[DFT (PBEsol)] PdK2I4 (P4/mmm, No. 123): total spin moment = 0.00 μB per formula unit
[DFT-LDA] Mn3Fe3SbP2 (P-6) (remark: another spin order may be lower): total magnetic moment = 12.50 μB per formula unit
[DFT (PBE)] SnAuNd (F-43m, No. 216) (remark: 4f moments left out): total spin moment = 0.00 μB per formula unit
[HSE06 hybrid DFT] rock-salt LiBr (Fm-3m, No. 225): total spin moment = 0.00 μB/formula unit
[r2SCAN meta-GGA] Ni7Zr2 (Fmmm, No. 69): magnetic moment = 0.00 μB per formula unit
[r2SCAN+rVV10] Os2La2I (P63/mmc, No. 194): magnetic moment per formula unit = 0.2 μB
[r2SCAN+rVV10] KSrVO4 (Pnma): magnetic moment per formula unit = 0.00 μB
[DFT (PBE)] ReCr2O6 (P42/mnm, No. 136): magnetic moment = 1.00 μB per formula unit
[PBEsol+SOC] austenite GaNiMn2: net moment per formula unit = 7.16 μB
[DFT (PBEsol)] Ni9GaGe2 (P4/mmm): total spin moment = 0.45 μB/formula unit
[r2SCAN+rVV10] CeSr2S4 (Pbam, No. 55): net magnetic moment = 0.00 μB/formula unit
[r2SCAN+U] W7HfO24 (P-1, No. 2) (remark: the magnetic order is undecided): total magnetic moment = 2.00 μB/formula unit
[r2SCAN meta-GGA] NbBa3N3 (P63/m, No. 176): total spin moment = 0.00 μB per formula unit
[BEEF-vdW] Ir2Ni (Immm, No. 71): total magnetic moment = 0.00 μB/formula unit
[HISS] NpLi3O4 (Fmmm, No. 69) (remark: another spin order may be lower): net moment per formula unit = 2.0 μB
[r2SCAN meta-GGA] IrTiSi (Pnma, No. 62): total magnetic moment = 0.00 μB per formula unit
[r2SCAN+rVV10] C8H16CuN2O5 (Pmmn): magnetic moment per formula unit = 0.00 μB
[r2SCAN meta-GGA] La10Si8O3 (P6/mmm, No. 191): total magnetic moment = 0.00 μB per formula unit
[r2SCAN meta-GGA] V3LaO9 (P21/m, No. 11): magnetic moment per formula unit = 0.00 μB
[r2SCAN meta-GGA] K2Mo2O7 (Cmce): magnetic moment per formula unit = 0.00 μB
[r2SCAN meta-GGA] VO2F (P1, No. 1): net magnetic moment = 0.00 μB/formula unit
[r2SCAN+U+rVV10] VPb2CsI8 (P-1, No. 2): net moment m per formula unit = 0.00 μB
[r2SCAN meta-GGA] Co4RhIr (Immm): total magnetic moment per formula unit = 9.5 μB
[r2SCAN meta-GGA] TiPrGe (P4/nmm, No. 129) (remark: doubtful; other calculations of this phase find no net moment): magnetic moment per formula unit = 3.99 μB